Simulation summary

formula & method & result \\
\hline
Al(100) deposited on NaCl(100) & r²SCAN+rVV10 & minimum distance across the interface d$_{min}$ 3.28 Å; interface dipole barrier 0.683 eV \\
TaRu(110) deposited on Ba$_3$P$_2$O$_8$(01-15) & r²SCAN+rVV10 & minimum distance across the interface d$_{min}$ 2.11 Å; interface dipole barrier 2.43 eV \\
Pt$_2$Si(101) deposited on Mg$_2$SiO$_4$(100) & r²SCAN+rVV10 & minimum distance across the interface d$_{min}$ 2.27 Å; interface dipole barrier 1.23 eV \\
Ti$_3$SiC$_2$(0001) deposited on Bi$_2$Se$_3$(0001) & r²SCAN+rVV10 & minimum distance across the interface d$_{min}$ 2.51 Å; interface dipole barrier -0.30 eV \\
Nb(110) deposited on LaN(100), fit 2 & r²SCAN+rVV10 & minimum distance across the interface d$_{min}$ 2.02 Å; interface dipole barrier 2.49 eV \\
SiO$_2$(101) [I-42d] deposited on BiNbO$_4$(010) & r²SCAN+rVV10 & minimum distance across the interface d$_{min}$ 1.60 Å \\
Pd$_2$B(110) deposited on InGaP$_2$(100) [zincblende (110)] & r²SCAN+rVV10 & minimum distance across the interface d$_{min}$ 2.39 Å; interface dipole barrier -0.12 eV \\
Ta$_2$Si(101) deposited on MgWO$_4$(010) & r²SCAN+rVV10 & minimum distance across the interface d$_{min}$ 2.04 Å; interface dipole barrier 0.521 eV \\
TaN(11-20) [P-62m] deposited on Sn(101) & r²SCAN+rVV10 & minimum distance across the interface d$_{min}$ 2.20 Å \\
Cu$_3$Sn(001) deposited on MgBe$_2$N$_2$(10-11) & r²SCAN+rVV10 & minimum distance across the interface d$_{min}$ 2.32 Å; interface dipole barrier 1.55 eV \\
MgAl$_2$O$_4$(100) deposited on Sr$_2$Ta$_2$O$_7$(010), fit 2 & r²SCAN+rVV10 & minimum distance across the interface d$_{min}$ 1.82 Å \\
Pd(111) deposited on PrNbO$_4$(010) & r²SCAN+rVV10 & minimum distance across the interface d$_{min}$ 2.13 Å; interface dipole barrier 1.03 eV \\
Ag(110) deposited on LaTaO$_4$(100) & r²SCAN+rVV10 & minimum distance across the interface d$_{min}$ 2.29 Å; interface dipole barrier 0.935 eV \\
SiO$_2$(101) [P4$_1$2$_1$2] deposited on MgTiO$_3$(01-12), fit 3 & r²SCAN+rVV10 & minimum distance across the interface d$_{min}$ 1.62 Å \\
TiN(100) deposited on Y$_2$GeO$_5$(10-1) & r²SCAN+rVV10 & minimum distance across the interface d$_{min}$ 2.10 Å; interface dipole barrier -0.441 eV \\
ZrB$_2$(11-20) deposited on NbAs(001), fit 2 & r²SCAN+rVV10 & minimum distance across the interface d$_{min}$ 2.17 Å \\